Calculated properties

Compound, Space group, System, Theory, Remark, Result
Ba₈PtAs₂, C2/m, -, DFT (r2SCAN), -, "electrons per atom (filled shells, As 4p) 5.0; band centre from the Fermi level (filled shells, As 4p) -2.09 eV"
C12H14O10, P-1, -, r²SCAN+rVV10 shifted to the HSE06 gap, -, refractive index at 589 nm (at 18° from a) 1.56; refractive index at 589 nm (nearly perpendicular to the ac plane) 1.79; refractive index at 589 nm (at 19° from c) 1.85
YAu, Pnma, -, DFT (r2SCAN), -, plasma frequency 3.05 eV; rms Fermi velocity 3.17 ×10⁵ m/s; resistivity times mean free path 18.7 ×10⁻¹⁶ Ω m²; lowest plasma frequency 2.77 eV; highest plasma frequency 3.27 eV; resistivity times mean free path along best axis 15.9 ×10⁻¹⁶ Ω m²
Sr₅Ga₂Bi, I4/mcm, -, DFT (r2SCAN), -, mean Bader basin volume (Sr) 25.1 Å³; mean Bader basin volume (Ga) 45.5 Å³; mean Bader basin volume (Bi) 66.6 Å³
NbPd₂Ag, P4/mmm, -, DFT (r2SCAN), -, unscreened plasma energy of free electrons 5.94 eV; least unscreened plasma energy over polarisations 5.39 eV; lowest plasmon 9.81 eV; plasmonic quality −ε1/ε2 at 633 nm 0.27; sunlight absorbed by an opaque piece 35 %; daylight through a 10 nm film 27 %
Mg3NiPd2Ga3, P-62m, -, DFT (r2SCAN), -, unscreened plasma energy of free electrons 5.61 eV; least unscreened plasma energy over polarisations 5.44 eV; lowest plasmon 14.39 eV; plasmonic quality −ε1/ε2 at 633 nm 1.1; sunlight absorbed by an opaque piece 28 %; daylight through a 10 nm film 29 %
Ca₄TiN₄, P1̄, uniaxial [001] strain of -3%, DFT (r2SCAN), -, longest distance from Ti to its first shell of neighbours 1.967 Å; mean transverse strain 1.072 %
monazite-type LaCrO₄, -, -, r²SCAN+U, -, electron mass (at 14° from a) 2.4 m_e; electron mass (along b) 10 m_e; electron mass (at 14° from the normal to the ab plane) 11 m_e
(010)-oriented Ca₂GeO₄ surface, Pnma, -, r²SCAN+rVV10, -, surface semilocal ionisation energy 5.95 eV; surface semilocal electron affinity 1.67 eV
HfMn₅Al₇, Imm2, -, DFT (r2SCAN), -, mean Bader charge (Hf) 1.42 e; mean Bader charge (Mn) -1.04 e; mean Bader charge (Al) 0.54 e
Co₇₁Ta₆B₂₃ glass, -, -, DFT (r2SCAN), a learned potential made the glass; this method failed its lab check, vibrational thermal conductivity at 300 K 0.80 W/(m K)
Pd₃Sn(111) [Pm3̄m] on Al₂O₃(0001) [R3̄c], -, -, r²SCAN+rVV10, this method failed a lab check: work of separation, work of separation 1.22 J/m²
Tl₂PbO₄, Fd3̄m, -, hybrid DFT (HSE06), -, formation energy -0.69 eV/atom
HfNb₂C₂, Immm, -, DFT (r2SCAN), -, shear modulus 138 GPa; Young's modulus 341 GPa; Poisson ratio 0.23; density 9.28 g/cm³; hydrostatic bulk modulus 211 GPa; universal anisotropy index 0.52
Ir₂Si(100) [Pnma] on top of SnS(100) [Pnma], -, -, r²SCAN+rVV10 with HSE06 band edges, this method failed a lab check: a barrier's change between two metals on one substrate, electron barrier 0.454 eV; hole barrier 0.774 eV
VCo₃Ni₁₂, P4/mmm, -, DFT (r2SCAN), -, magnetic moment 0.00 μB/atom
PdGeS3, C2/m, "N on S's site, site 4i at 0.13 0 0.97, in the growth that favours it most", r²SCAN+rVV10 with HSE06 band edges, -, formation energy with Fermi level in mid gap 3.05 eV
La₂Y₃Co₂, C2/m, -, DFT (r2SCAN), -, magnetic moment 0.06 μB/atom
ceria (CeO₂), -, oxygen-site vacancy, r²SCAN with HSE06 band edges, further charges may be stable, transition level above valence band (+2/+1) 2.98 eV; transition level below conduction band (+2/+1) 0.53 eV
Cs₂UCl₅F, Cm, -, r²SCAN+U, -, hole mass (along b) 22 m_e
Ca2Ir2GaAl, Ibam, -, DFT (r2SCAN), -, absorption of a small sphere in water (400 to 700 nm) 17 μm²/μm³; absorption of a small sphere in water (700 to 1350 nm) 4.3 μm²/μm³
MnInAlS₄, Imma, -, DFT (r2SCAN), -, energy above hull 51 meV/atom; cohesive energy 4.02 eV/atom; density 3.79 g/cm³
SmPS, Pnma, at T = 600 K, DFT (r2SCAN), -, cubic forces at classical thermal displacements percent of harmonic 24; four phonon percent of heat carrying phonons scattering 8; tunnelling percent of conductivity 7
PdSiS₃, C2/m, -, r²SCAN+rVV10, -, elastic constant (C11) 34.7 GPa; elastic constant (C12) 9.1 GPa; elastic constant (C13) 12.5 GPa; elastic constant (C22) 157 GPa; elastic constant (C23) 18.5 GPa; elastic constant (C33) 32.3 GPa